Calculated properties

We ran PET-MAD-S 1.6 (machine-learned potential) on GaAl₆N₃P₄ (R3m) and found that its volume of the unit cell (hexagonal axes, Z = 3) is 668.9 Å³ and its volume per atom is 15.93 Å³.
We ran DFT-r2SCAN on SrB₃C₃ (Pm-3n) and found that its unit cell volume is 115.8 Å³ and its number of atoms in the cell is 14.
We ran LAK on L12 Pd₃Pt and found that its cell volume V is 64.66 Å³ and its number of atoms in the cell is 4.
When AuCu2Zn (F222) is calculated with PET-MAD-S 1.6 (machine-learned potential), the conventional cell volume is 216.5 Å³, the number of formula units Z is 4 and the volume per atom is 13.53 Å³.
When wurtz-stannite Li₂CdGeS₄ is calculated with HSE06+D3, the cell volume (16 atoms) is 323.2 Å³ and the volume per atom is 20.20 Å³.
When calcium pyroborate (Ca₂B₂O₅) (P2₁/c) is calculated with DFT-r2SCAN, the unit cell volume (36 atoms) is 432.4 Å³.
We ran rVV10 on Sn₆SiS₄O₄ (F-43m) and found that its volume of the unit cell is 1296 Å³ and its number of formula units Z is 4.
When Rb2CuFeCl6 (P-3m1) is calculated with r2SCAN+rVV10, the volume of the conventional unit cell is 243.4 Å³ and the number of formula units Z is 1.
When AuCu I is calculated with MACE-MPA-0 (machine-learned potential), the unit cell volume (2 atoms) is 30.21 Å³.
When AlIn₃Ga₆P₁₀ (P1) is calculated with DFT-PBEsol, the volume of the unit cell (20 atoms) is 432.1 Å³.
We ran DFT-PBE on Cs₃Cu₄Se₄ (P2/m) and found that its unit cell volume is 314.7 Å³ and its number of atoms in the cell is 11.
When Tl₂MoF₅ (C2/c) is calculated with r2SCAN+U, the unit cell volume (Z = 4) is 578.6 Å³.
We ran DFT-PBE on TaVCN (Pmm2) and found that its conventional cell volume (8 atoms) is 81.35 Å³.
We ran DFT-PBE on Mn₃Ni₃SbP₂ (P-6) and found that its cell volume V (9 atoms) is 114.7 Å³.
We ran r2SCAN+D3(BJ) on ZrPdBi (Pmma) and found that its volume of the unit cell is 142.8 Å³ and its number of atoms in the cell is 6.
When InGa2As3 (I-4m2) is calculated with GFN1-xTB (tight binding), the volume of the unit cell is 294.3 Å³ and the number of atoms in the cell is 12.
When Rb₂SiH₆ (Fm-3m) is calculated with DFT-PBEsol, the unit cell volume (36 atoms) is 503.8 Å³ and the volume per atom is 13.99 Å³.
When Li8BaCd (C2/m) is calculated with r2SCAN+rVV10, the conventional cell volume is 495.6 Å³, the number of formula units Z is 2 and the volume per atom is 24.78 Å³.
When Li2Ag2Cr5O10 (P-3m1) is calculated with r2SCAN+U, the unit cell volume is 199.1 Å³, the number of formula units Z is 1 and the volume per atom is 10.48 Å³.
When RuB (Immm) is calculated with DFT-r2SCAN, the volume of the unit cell (Z = 4) is 82.00 Å³.
When CaAuHg₃ (I4mm) is calculated with r2SCAN+D3(BJ)-ATM, the volume of the conventional unit cell (Z = 2) is 243.8 Å³ and the volume per atom is 24.38 Å³.
When TbVO4 (I41/amd) is calculated with DFT-PBEsol, the cell volume V is 318.7 Å³ and the number of formula units Z is 4.
When TaNb₂P₃ (Cc) is calculated with PET-OMAD-S (machine-learned potential), the conventional cell volume is 372.7 Å³ and the number of atoms in the cell is 24.
We ran DFT-r2SCAN on V₇Mo (I4/mmm) and found that its cell volume is 216.3 Å³, its number of formula units Z is 2 and its volume per atom is 13.52 Å³.
When Sc₄MgAgZn₂ (R-3m) is calculated with DFT-r2SCAN, the conventional cell volume (hexagonal axes) is 476.6 Å³, the number of atoms in the cell is 24 and the volume per atom is 19.86 Å³.
We ran r2SCAN+rVV10 on CdTe₂ (Pa-3) and found that its unit cell volume (12 atoms) is 370.1 Å³.
When ZrTi5C3 (C2/m) is calculated with DFT-r2SCAN, the conventional cell volume (36 atoms) is 498.6 Å³.
When Ta₂W₂Ti (P-1) is calculated with DFT-r2SCAN, the unit cell volume is 84.02 Å³, the number of formula units Z is 1 and the volume per atom is 16.80 Å³.
When CuAu-ordered CuInS2 (P-4m2) is calculated with DFT-r2SCAN, the conventional cell volume (4 atoms) is 84.76 Å³.
When Hf₆N₅ (C2/m) is calculated with DFT-PBEsol, the cell volume (22 atoms) is 273.0 Å³.
When NbAlC (P4/nmm) is calculated with PET-MAD-S 1.6 (machine-learned potential), the volume of the unit cell (6 atoms) is 76.72 Å³.
We ran r2SCAN+D3(BJ)-ATM on Bi₄PdRh (P2/m) and found that its volume of the conventional unit cell is 145.9 Å³ and its number of formula units Z is 1.